First-principles data

compound  symmetry  experiment  functional  result
Na6Mg2(CO3)4(SO4)  Fd-3  density = 2.6 g/cm³ (tychite)  DFT (r2SCAN)  shear modulus of elasticity 38.1 GPa; Young modulus 95.3 GPa; Poisson's ratio 0.25; volumetric mass density 2.62 g/cm^3; bulk modulus 63.4 GPa; universal elastic anisotropy index 0.02
Ti2VMo5  I4/mmm  -  DFT (r2SCAN)  shear modulus of elasticity 41.2 GPa; Young modulus 116 GPa; Poisson's ratio 0.41; volumetric mass density 8.52 g/cm^3; bulk modulus 217 GPa; universal elastic anisotropy index 2.1
SrVF6  P-1  -  r2SCAN+U  shear modulus of elasticity 22.1 GPa; Young modulus 57.8 GPa; Poisson's ratio 0.31; volumetric mass density 4.19 g/cm^3; bulk modulus 49.5 GPa; universal elastic anisotropy index 1.2
Cu3CrSe4  P-43m  -  DFT (r2SCAN)  shear modulus of elasticity 18 GPa; Young modulus 47 GPa
Y3ZrRh4  P4/mmm  -  DFT (r2SCAN)  shear modulus of elasticity 37.2 GPa; Young modulus 102 GPa; Poisson's ratio 0.37; volumetric mass density 8.23 g/cm^3; bulk modulus 128 GPa; universal elastic anisotropy index 0.09
CuMgInTe3  Cm  -  r2SCAN+rVV10  shear modulus of elasticity 17.6 GPa; Young modulus 46.8 GPa; Poisson's ratio 0.33; volumetric mass density 5.22 g/cm^3; bulk modulus 46.4 GPa; universal elastic anisotropy index 0.88
NiVTe  P-3m1  -  r2SCAN+rVV10  shear modulus of elasticity 25.1 GPa; Young modulus 64.2 GPa; Poisson's ratio 0.28; volumetric mass density 7.08 g/cm^3; bulk modulus 40.0 GPa; universal elastic anisotropy index 2.7
Y3MnAu5  R-3  -  DFT (r2SCAN)  shear modulus of elasticity 28.6 GPa; Young modulus 78.3 GPa; Poisson's ratio 0.37; volumetric mass density 11.4 g/cm^3; bulk modulus 99.4 GPa; universal elastic anisotropy index 0.09
Y3PtAl3  C2/m  -  DFT (r2SCAN)  shear modulus of elasticity 36.3 GPa; Young modulus 94.1 GPa; Poisson's ratio 0.30; volumetric mass density 5.56 g/cm^3; bulk modulus 77.2 GPa; universal elastic anisotropy index 0.69
Sc6Co2Sn  Immm  -  DFT (r2SCAN)  shear modulus of elasticity 43 GPa; Young modulus 108 GPa
MnIr2Ga4  R-3m  -  DFT (r2SCAN)  shear modulus of elasticity 56.8 GPa; Young modulus 153 GPa; Poisson's ratio 0.34; volumetric mass density 11.3 g/cm^3; bulk modulus 164 GPa; universal elastic anisotropy index 0.58
K3AlGe2Ta4O17  C2/m  -  DFT (r2SCAN)  shear modulus of elasticity 137 GPa; Young modulus 337 GPa
YGaF6  Fm-3m  -  DFT (r2SCAN)  shear modulus of elasticity 40.4 GPa; Young modulus 106 GPa; Poisson's ratio 0.32; volumetric mass density 3.39 g/cm^3; bulk modulus 97.7 GPa; universal elastic anisotropy index 5.4
YPd9Ag2  P4/mmm  -  DFT (r2SCAN)  shear modulus of elasticity 46.3 GPa; Young modulus 126 GPa; Poisson's ratio 0.36; volumetric mass density 10.9 g/cm^3; bulk modulus 151 GPa; universal elastic anisotropy index 1.3
Sc6Pt5Ga  P2/m  -  DFT (r2SCAN)  shear modulus of elasticity 38.9 GPa; Young modulus 106 GPa; Poisson's ratio 0.37; volumetric mass density 10.1 g/cm^3; bulk modulus 131 GPa; universal elastic anisotropy index 0.38
BaSrNi4Sn2  P-6m2  -  DFT (r2SCAN)  shear modulus of elasticity 28.5 GPa; Young modulus 74.8 GPa; Poisson's ratio 0.31; volumetric mass density 6.46 g/cm^3; bulk modulus 62.8 GPa; universal elastic anisotropy index 2.2